Compound; Space group; System; Functional; Remark; Result
CdAg3Na2; R-3m; -; r2SCAN; -; "interband ε_2 at 3 eV 2.5; interband ε_2 at 5 eV 2.2"
PtS2Cl2; C2/m; -; PET-MAD-S 1.6+D3(BJ) (machine-learned potential); without LO-TO splitting; highest Γ-point phonon frequency 428 cm⁻¹
NbHf2YO8; I-4; -; TPSSh; -; calculated energy band gap 4.50 eV
Cu2CdSiSeS3; Cm; -; r2SCAN; -; "distance to the convex hull 14 meV atom⁻¹; cohesive energy 3.71 eV/atom; mass density 4.63 g/cm3"
Sc5As2P2; Cmce; -; r2SCAN; -; "volume magnetization μ_0M 0.14 T; degree of spin polarisation at the Fermi energy 5 %"
orthorhombic K2PtS2(001) with a CsCl-type HoHg(100) overlayer; -; -; r2SCAN+rVV10; this method failed a lab check: work of separation; work of separation W_sep 0.710 J/m2
NbLaO4; I41/a; -; r2SCAN; -; "average vibrational frequency of the lanthanum atoms 137 cm⁻¹; average vibrational frequency of the niobium atoms 261 cm⁻¹; average vibrational frequency of the oxygen atoms 408 cm⁻¹"
Mn13Si3; Pm-3m; neutral Mn vacancy (site 1 of 4), 32-atom cell, Si-rich; PET-OMat-S (machine-learned potential); -; E_f 1.21 eV
La3RhAuO; P21/m; -; r2SCAN; -; "number of 5d electrons per lanthanum atom in filled states 1.8; band center ε_5d − E_F of occupied La states -2.60 eV; number of 4f electrons per lanthanum atom in filled states 0.2; band center ε_4f − E_F of occupied La states -2.79 eV; number of 4d electrons per rhodium atom in filled states 8.4; band center ε_4d − E_F of occupied Rh states -2.54 eV"
RuMg2Ca3O3; P4/mmm; -; r2SCAN+rVV10; -; "shear modulus G 66 GPa; E-modulus 165 GPa"
CaZn2Si; R-3m; -; r2SCAN; -; "mass density 4.139 g/cm3; mean nearest-neighbour distance 2.643 Å; lattice parameter a 4.117 Å; c-axis lattice parameter 16.31 Å; average distance from the Zn site to its 6 nearest neighbors 2.668 Å"
ordered Hf2.5Ti0.5Rh2; P4/mmm; -; r2SCAN; -; "elastic stiffness C11 227 GPa; elastic stiffness C12 157 GPa; elastic stiffness C13 118 GPa; elastic stiffness C33 256 GPa; elastic stiffness C44 54.7 GPa; elastic stiffness C66 62.6 GPa"
hexagonal Al2BaO4; P63; N_O, site 6c at 0.18 0.68 0.74, in the growth that favours it most; r2SCAN with HSE06 band edges; further charges may be stable; "charge-state +3 formation energy (E_F at the VB maximum) -0.02 eV; charge-state +2 formation energy (E_F at the VB maximum) -0.01 eV; charge-state +1 formation energy (E_F at the VB maximum) 1.11 eV; charge-state 0 formation energy (E_F at the VB maximum) 2.12 eV; charge-state -1 formation energy (E_F at the VB maximum) 5.04 eV"
IrSnNb6; Pm-3; -; PET-OMAD-S (machine-learned potential); -; "G_H 70.88 GPa; VRH-averaged elastic modulus E 187.7 GPa; maximum zone-centre vibrational frequency of the computational cell 240.1 cm⁻¹; Voigt-Reuss-Hill Poisson ratio ν_VRH 0.324; aggregate compressional wave velocity V_P 5.126 km s⁻¹; aggregate shear-wave velocity V_S 2.616 km s⁻¹"
ThFe4P12; Im-3; at 600 K; r2SCAN; -; percentage ratio of third-order to harmonic forces under classical thermal sampling 16
hexagonal RbNiF3; P63/mmc; -; HSE06; -; calculated minimum vertical gap between the valence and conduction bands 6.23 eV